Calculated properties

With r2SCAN+rVV10, we obtain for a (110)-oriented surface of Cd₂HgMgSe₄ (I4̄2m) (outermost layer Cd₂Se₂, subsurface MgHgSe₂, from the bulk band edges) a surface electron affinity of 4.93 eV.